Calculated properties

r2SCAN+rVV10 run on amorphous Al0.39Ba0.25Zr0.2Si0.16O1.555 (remark: a learned potential made the glass) finished: Cahill-Pohl minimum thermal conductivity at 300 K = 0.87 W m⁻¹ K⁻¹, high-temperature k_min from the Cahill model = 0.97 W m⁻¹ K⁻¹, longitudinal sound velocity = 4.99 km s⁻¹, vT = 2.69 km s⁻¹
r2SCAN+rVV10 run on amorphous SiZrOxNy (Si:Zr = 84:16, O:N = 21:79) (remark: a learned potential made the glass) finished: Cahill-Pohl minimum thermal conductivity at 300 K = 1.4 W m⁻¹ K⁻¹, high-temperature k_min from the Cahill model = 1.9 W m⁻¹ K⁻¹, longitudinal sound velocity = 8.47 km s⁻¹, vT = 4.76 km s⁻¹